Computed values

Q: What does r2SCAN+rVV10 give for cubic C(111) on an α-Al(111) substrate (remark: an idealized interface; this method failed its lab check)?
A: The inverse interface capacitance with frozen ions is -2.5 m²/F and the added equivalent oxide thickness with frozen ions is -0.9 Å.

Q: What does r2SCAN+rVV10 give for tetragonal ZrO₂(001) on an α-W(100) substrate (remark: an idealized interface; this method failed its lab check)?
A: The inverse interface capacitance with frozen ions is -1.8 m²/F and the added equivalent oxide thickness with frozen ions is -0.6 Å.

Task: estimate the r2SCAN+rVV10 result for rhombohedral Ga₂O₃(0001) on a hexagonal Co(0001) substrate (remark: an idealized interface; this method failed its lab check).
Answer: inverse interface capacitance with frozen ions -1.2 m²/F and added equivalent oxide thickness with frozen ions -0.4 Å

Q: What does r2SCAN+rVV10 give for P41212 SiO2(101) on P4/mmm TiAl(101) (remark: an idealized interface; this method failed its lab check)?
A: The inverse interface capacitance with frozen ions is -1.8 m²/F and the added equivalent oxide thickness with frozen ions is -0.6 Å.